r2SCAN+rVV10 gives selenium dioxide (P212121) a highest vibration at Γ, without the longitudinal shift of 957 cm⁻¹, a strongest Raman line between 700 and 1400 cm⁻¹ of 899 cm⁻¹, a scattering efficiency of the strongest Raman line between 700 and 1400 cm⁻¹ of 919.4 10⁻⁹ per cm and steradian, a scattering efficiency of all the Raman lines between 700 and 1400 cm⁻¹, longitudinal ones aside of 982.2 10⁻⁹ per cm and steradian and a share of the strongest Raman line between 700 and 1400 cm⁻¹ in the spectrum's area of 28 %.